Simulation summary

With DFT-r2SCAN, we obtain for orthorhombic Ga2RuO6 (#60) a volume of 10.2 Å³ per atom.